Computed values

Compound & Symmetry & Method & Result \\
\hline
Mg2ScSn & P4/mmm, tetragonal & PET-OMAD-S (machine-learned potential) & cell volume V (4 atoms) 84.44 Å³; volume per atom 21.11 Å³ \\
SrP2O6 (strontium metaphosphate) & C2, monoclinic & r²SCAN & cell volume V (18 atoms) 254.9 Å³ \\
Sc2InAlN4 & P3m1, trigonal & GGA-PBEsol & cell volume V (8 atoms) 107.9 Å³ \\
SrPb3 & Pm-3m, cubic & PET-OMAD-S (machine-learned potential) & cell volume V (Z = 1) 120.8 Å³ \\
ZrHfO4 & R-3m, rhombohedral & LDA & cell volume V (hexagonal axes) 188.5 Å³; number of formula units Z 3 \\
Ru2CuAl3 & Cmmm, orthorhombic & GGA-PBEsol & cell volume V (12 atoms) 156.6 Å³ \\
Cs2TlFeF6 & Fm-3m, cubic & GGA-PBE & cell volume V 822.9 Å³; number of formula units Z 4; volume per atom 20.57 Å³ \\
ordered MoSe1.5Te0.5 & Imm2, orthorhombic & PET-MAD-S 1.6+D3(BJ) (machine-learned potential) & cell volume V (24 atoms) 525.9 Å³ \\
SmIr4B4 & P42/n & r²SCAN & cell volume V (Z = 2) 231.1 Å³ \\
Zr2Co3NiSi4 & C222 & GGA-PBEsol & cell volume V 264.1 Å³; number of formula units Z 2; volume per atom 13.21 Å³ \\
V11Fe & Immm, orthorhombic & r²SCAN & cell volume V (24 atoms) 313.9 Å³ \\
LuGe2NbO8 & I-4, tetragonal & GGA-PBEsol & cell volume V (24 atoms) 248.7 Å³ \\